## CuIn5S8 thiospinel
DFT (r2SCAN) results
E_hull: 0.0 meV/atom
atomisation energy per atom: 3.56 eV/atom
ρ_calc: 4.81 g/cc
observed: Cu0.5In2.5S4 (alloy, spinel, Fd-3m): density 4.85 g/cm³ (X-ray density)

## trigonal PbAs2O6 (P-31m), As-site Mn
r2SCAN with HSE06 band edges results
remark: further charges may be stable
no-phonon line energy for hole trapping by the defect in charge state -2: 3.03 eV
d_FC (hole capture, initial charge state -2): 1.30 eV
average phonon energy for hole capture in charge state -2: 57 meV
lower limit of the Huang-Rhys parameter for hole capture at q = -2: 22.9
classical barrier height E_b for nonradiative h⁺ capture at q = -2: 0.57 eV
luminescence band maximum for radiative capture of a hole by the defect with charge -2: 1.73 eV

## rhombohedral Ce2Fe12Co5 intermetallic (R-3m)
DFT (r2SCAN) results
calculated band gap: 0.00 eV

## monoclinic strontium vanadium oxide Sr2VO4 (P2_1/c)
r2SCAN+U results
V 3d orbital occupancy per atom: 3.1
barycentre of the filled part of the V 3d band referenced to the valence band edge E_v: -4.40 eV
O 2p orbital occupancy per atom: 5.1
barycentre of the filled part of the O 2p band referenced to the valence band edge E_v: -4.39 eV

## C10H4N2S2 (P-1)
r2SCAN+rVV10 results
electron DOS mass m_de: 3.1 m_e
effective density of states at the conduction band edge at 300 K: 1.4e+20 per cm³
ΔE to next CB: 1.29 eV
hole effective mass m_h*: 2.1 m_e
density-of-states mass m_d* for holes: 2.6 m_e
effective density of states in the valence band at 300 K: 1e+20 per cm³

## orthorhombic cerium nickel carbide CeNiC2 (Amm2)
BLYP results
bulk modulus K: 115 GPa

## cubic BaFeAl3 intermetallic (Pm-3m)
DFT (r2SCAN) results
remark: The state that began with all its spins parallel has moments of quite other sizes, and lies 43 meV per spin above this order in r2SCAN, which is far less than in the model. So its spins don't follow the model, and none of these values can be relied on
T_MFA: 583 K

## tetragonal CaPt4Zn8 intermetallic (I4/mmm)
DFT (r2SCAN) results
C11: 215 GPa
C12: 65.0 GPa
C13: 76.6 GPa
C33: 273 GPa
C44: 42.4 GPa
C66: 19.9 GPa